TlAg(SO4)2 in C2/m
functional: hybrid DFT (HSE06)
calculated smallest direct gap: 2.67 eV
calculated E_g^SOC: 2.45 eV
calculated SOC-corrected minimum direct gap: 2.62 eV

CaAuBi in Cmc21
functional: optPBE-vdW
N(E) within ~0.4 eV of E_F: 0.237 states/eV per atom

SrIrGe in P213
functional: DFT (r2SCAN)
Sr 4d PDOS at E_F (states/eV/Sr atom): 0.48
Ir 5d PDOS at E_F (states/eV/Ir atom): 0.69
Ge 4s PDOS at E_F (states/eV/Ge atom): 0.048
Ge 4p PDOS at E_F (states/eV/Ge atom): 0.67

MgFeGe2 in Cmcm
functional: DFT (r2SCAN)
magnetic moment: 0.00 μB/atom